With DFT-r2SCAN, we obtain for a dilute As solute in D024 TiPd3 (space group P63/mmc) (remark: it replaces Ti; with a chemical potential of -2.16 eV for the replaced atom) a heat of solution from its element of -0.23 eV.

Calculations on a dilute Te solute in Ti3ZnN (space group Pm-3m) with DFT-r2SCAN (remark: it replaces Zn; with a chemical potential of -0.54 eV for the replaced atom) yield a heat of solution from its element of 0.41 eV.

Calculations on Y in dilute solid solution in fluorite-type CoSi2 with DFT-r2SCAN (remark: it replaces Si; with a chemical potential of -0.25 eV for the replaced atom) yield a heat of solution from its element of 1.98 eV.

With DFT-r2SCAN, we obtain for Si in dilute solid solution in Ag4SrSb2 (space group R-3m, No. 166) (remark: it replaces Sb; with a chemical potential of 0.0 eV for the replaced atom) a heat of solution from its element of 0.91 eV.

Calculations on Sc in dilute solid solution in Pd3NiSi4 (space group P2_1/m, No. 11) with DFT-r2SCAN (remark: it replaces Si; with a chemical potential of 0.0 eV for the replaced atom) yield a heat of solution from its element of -0.60 eV.

With DFT-r2SCAN, we obtain for a dilute Zr solute in Au (space group Fm-3m) (remark: it replaces Au) a heat of solution from its element of -1.84 eV, a heat of solution at saturation of 0.49 eV, a change of volume of 3.7 Å³ per solute atom and a strongest binding with a neighbouring vacancy of -0.13 eV.